{"compound": "FeCuRbF6", "space_group": "P1", "method": "a test of r2SCAN's magnetic order (no splitting calculated)", "mean AM spin splitting at the HSE06 level [eV]": 0.000}
{"compound": "ordered Hg0.5Zn0.5S", "space_group": "P3m1", "method": "Stillinger-Weber (force field)", "volume per atom [A^3/atom]": 22.3}
{"compound": "MgGe2N2", "space_group": "P-3m1", "method": "r2SCAN+rVV10", "volume per atom [A^3/atom]": 13.5}
{"compound": "IrSr2H5", "space_group": "I4mm", "method": "r2SCAN", "D_calc [g/cm³]": 5.57, "formation energy ΔEcp relative to the most competing phases [meV atom⁻¹]": -46, "observed": "IrSr2H5 (fluorite-type metal lattice, Fm-3m): density 5.46 g/cm³"}